Calculated properties

orthorhombic Sr3Au4Si4 in No. 71
functional: DFT (r2SCAN)
width of hyperbolic range: 0.35 eV
mean interband ε2 from 800 to 2500 nm: 28

Zr2Pd3Ga4 in Cmce
functional: DFT (r2SCAN)
width of hyperbolic range: 0.00 eV
mean interband ε2 from 800 to 2500 nm: 45

rhombohedral SrCa2LaIn4 in No. 166
functional: DFT (r2SCAN)
width of hyperbolic range: 0.00 eV
mean interband ε2 from 800 to 2500 nm: 23

YPt2CuSi2 in P-3m1
functional: DFT (r2SCAN)
width of hyperbolic range: 0.12 eV
mean interband ε2 from 800 to 2500 nm: 18

monoclinic WMoPt3 in No. 12
functional: DFT (r2SCAN)
width of hyperbolic range: 0.00 eV
mean interband ε2 from 800 to 2500 nm: 67

rhombohedral SrMgAg4Sn2 in No. 166
functional: DFT (r2SCAN)
width of hyperbolic range: 0.00 eV
mean interband ε2 from 800 to 2500 nm: 28

Ca5YZn6 in Cmmm
functional: DFT (r2SCAN)
width of hyperbolic range: 0.00 eV
mean interband ε2 from 800 to 2500 nm: 22

Hf2V3Ni in R-3m
functional: DFT (r2SCAN)
width of hyperbolic range: 0.00 eV
mean interband ε2 from 800 to 2500 nm: 58

tetragonal V2NiCu in No. 123
functional: DFT (r2SCAN)
width of hyperbolic range: 0.00 eV
mean interband ε2 from 800 to 2500 nm: 45

orthorhombic Y6Mg5Ge in No. 65
functional: DFT (r2SCAN)
width of hyperbolic range: 0.00 eV
mean interband ε2 from 800 to 2500 nm: 26

rhombohedral CaRh2PdGa4 in No. 166
functional: DFT (r2SCAN)
width of hyperbolic range: 0.00 eV
mean interband ε2 from 800 to 2500 nm: 33

hexagonal Sc4AuSnN2 in No. 187
functional: DFT (r2SCAN)
width of hyperbolic range: 0.06 eV
mean interband ε2 from 800 to 2500 nm: 36

orthorhombic Ga4Bi in No. 74
functional: DFT (r2SCAN)
width of hyperbolic range: 0.00 eV
mean interband ε2 from 800 to 2500 nm: 102

monoclinic La8RuRh2 in No. 12
functional: DFT (r2SCAN)
width of hyperbolic range: 0.00 eV
mean interband ε2 from 800 to 2500 nm: 43

orthorhombic Y6Ir5Zn in No. 71
functional: DFT (r2SCAN)
width of hyperbolic range: 0.00 eV
mean interband ε2 from 800 to 2500 nm: 51

rhombohedral Mg3Ag4 in No. 148
functional: DFT (r2SCAN)
width of hyperbolic range: 0.00 eV
mean interband ε2 from 800 to 2500 nm: 12

trigonal BaSr3Zn8 in No. 156
functional: DFT (r2SCAN)
width of hyperbolic range: 0.00 eV
mean interband ε2 from 800 to 2500 nm: 40

hexagonal YNiP in No. 187
functional: DFT (r2SCAN)
width of hyperbolic range: 0.00 eV
mean interband ε2 from 800 to 2500 nm: 14

orthorhombic Y6In5Ga in No. 65
functional: DFT (r2SCAN)
width of hyperbolic range: 0.00 eV
mean interband ε2 from 800 to 2500 nm: 30

Pd8SiAs2 in C2/m
functional: DFT (r2SCAN)
width of hyperbolic range: 0.00 eV
mean interband ε2 from 800 to 2500 nm: 32

Ca3Pd3Ga2 in Cmcm
functional: DFT (r2SCAN)
width of hyperbolic range: 0.00 eV
mean interband ε2 from 800 to 2500 nm: 43

tetragonal Pr2Pt2In in No. 127
functional: DFT (r2SCAN)
width of hyperbolic range: 0.00 eV
mean interband ε2 from 800 to 2500 nm: 40

SrAu6Ge2 in C2/m
functional: DFT (r2SCAN)
width of hyperbolic range: 0.00 eV
mean interband ε2 from 800 to 2500 nm: 38

rhombohedral Pd4ZnAl3 in No. 166
functional: DFT (r2SCAN)
width of hyperbolic range: 0.00 eV
mean interband ε2 from 800 to 2500 nm: 4.2